According to r2SCAN meta-GGA, LaPd3Au9 (C2/m) has an interband imaginary permittivity ε″ at 0.5 eV of 64, an interband imaginary permittivity ε″ at 0.75 eV of 46, an interband imaginary permittivity ε″ at 1 eV of 33, an interband imaginary permittivity ε″ at 1.25 eV of 25, an interband imaginary permittivity ε″ at 1.5 eV of 19 and an interband imaginary permittivity ε″ at 2 eV of 19.
At the HSE06 hybrid DFT level, C7H3BrFNO3 (P21) shows a calculated min. direct gap of 3.55 eV and a calculated band gap including spin-orbit coupling of 3.55 eV.
At the HSE06+D3 level, K2NiF4-type distrontium ruthenate shows a calculated E_gap of 1.5 eV.
At the r2SCAN meta-GGA level, Tm2CdS4 (Fd-3m) shows a phonon cut-off frequency ν_max of 346 cm^-1, a mean phonon frequency of 182 cm^-1, a Debye temperature from the mean phonon frequency of 348 K, a largest frequency gap in the phonon band structure of 24 cm^-1, an E_ZPE of 33.8 meV atom⁻¹ and a constant-volume specific heat (Cv, 298 K) of 0.279 J/(g K).
According to r2SCAN meta-GGA, LaZn4 (Cmcm) has a room-temperature resistivity of 46 μΩ·cm.
According to r2SCAN meta-GGA, ZnSe3O9 (Cc) has a zinc 3d occupation number per atom of 9.9, an occupied Zn 3d band center relative to the valence band maximum of -3.67 eV, a selenium 4p occupation number per atom of 1.7, an occupied Se 4p band center relative to the valence band maximum of -5.01 eV, an oxygen 2p occupation number per atom of 4.8 and an occupied O 2p band center relative to the valence band maximum of -2.40 eV.
According to r2SCAN+rVV10, C12H18Cu4I4N4 (P-1) has an electron effective mass parallel to the layers of 0.79 mₑ, a DOS effective mass md* of the conduction band of 1.3 mₑ, an effective density of states in the conduction band at room temperature of 3.7e+19 per cm³, an energy separation between the two lowest conduction bands of 0.11 eV, a hole effective mass mh* of 2.0 mₑ and an effective hole mass in the layer plane of 1.4 mₑ.
At the r2SCAN+rVV10 and r2SCAN level, Ba2GeTe2S2 (P21/m) shows a conduction-band Fröhlich electron–phonon coupling constant of 1.77, an electron polaron stabilization energy of 34 meV, a polaron mass for electrons of 0.73 mₑ, a valence-band Fröhlich constant of 1.72, a polaron binding energy Ep (holes) of 34 meV and a h⁺ polaron eff. mass of 0.81 mₑ.
At the r2SCANh level, HgZnSi2As3P (Pc) shows a calculated E_gap of 1.5 eV.
According to r2SCAN meta-GGA, scandium tellurate (P321) (at 300 K) has a third- to second-order force ratio F3/F2 in percent at classical thermal displacements of 13, a Γ_4ph as a percentage of Γ_total for heat-carrying phonons of 2 and a coherence contribution to lattice thermal conductivity in percent of 7.
At the r2SCAN+rVV10 level, I41/amd Sn(110) on P213 CoSi(110) shows a work of separation (WoS) of 1.86 J/m², a smallest cross-interface atomic separation of 2.58 angstrom and a ΔΦ (Sn relative to CoSi) of -0.554 eV.
At the r2SCAN+U level, LiIn2CrF6 (Fm-3m) shows a DOS effective mass md* of the conduction band of 1.6 mₑ, an effective density of states in the conduction band at room temperature of 5.3e+19 per cm³, a ΔE to next CB (same spin) of 0.41 eV, a separation between Ec↑ and Ec↓ of 0.74 eV, a hole effective mass mh* of 1.6 mₑ and an effective hole mass for density of states calculations of 2.2 mₑ.
At the r2SCAN meta-GGA level, holmium aluminate (Pm-3m) (remark: 4f moments left out) shows a net magnetization of 0.0 μB/atom.
According to r2SCAN meta-GGA, the Be_Si-Ge_Si associate in 4H-silicon carbide (P63mc) (remark: Be_Si–Ge_Si(+1) may not be converged; at or just beyond a band edge in HSE06) has a trap level Et − Ev (+/0) of -0.14 eV.
According to DD-RSH-CAM, a V_O center in tetragonal perovskite lead titanate (site 1b at 0.5 0.5 0.84) (remark: further charges may be stable) has a 0–0 transition energy for hole capture starting from charge state +1 of 2.20 eV, a reorganization energy for hole capture by the q = +1 defect of 1.22 eV, a mean energy of the phonons coupled to hole capture by a centre of charge +1 of 86 meV and a lower limit of the Huang-Rhys parameter for hole capture at q = +1 of 14.1.
At the r2SCAN meta-GGA level, CsP2AtO8 (C2/m) shows a cesium 5p occupation number per atom of 6.0, an occupied Cs 5p band center relative to the valence band maximum of -5.35 eV, a phosphorus 3p occupation number per atom of 1.1, an occupied P 3p band center relative to the valence band maximum of -4.90 eV, an astatine 6p occupation number per atom of 1.9 and an occupied At 6p band center relative to the valence band maximum of -7.04 eV.